Simulation summary

r²SCAN with the coupling to phonons gives hexagonal Ba<sub>2</sub>Cd<sub>6</sub>Ge<sub>3</sub> in P-62m a r2SCAN electronic specific heat coefficient γ, including any spin-orbit correction of 9.62 mJ/(mol K²). r²SCAN with the coupling to phonons predicts that monoclinic Sc<sub>2</sub>Tc<sub>2</sub>C<sub>3</sub> in C2/m (spin-orbit: if heavy) has a r2SCAN electronic specific heat coefficient γ, including any spin-orbit correction of 9.32 mJ/(mol K²). r²SCAN with the coupling to phonons gives monoclinic TiNb<sub>5</sub>C<sub>4</sub> in C2/m a r2SCAN electronic specific heat coefficient γ, including any spin-orbit correction of 11.71 mJ/(mol K²). r²SCAN with the coupling to phonons predicts that Mg6Zr2Zn in I4/mmm (spin-orbit: if heavy) has a r2SCAN electronic specific heat coefficient γ, including any spin-orbit correction of 19.62 mJ/(mol K²).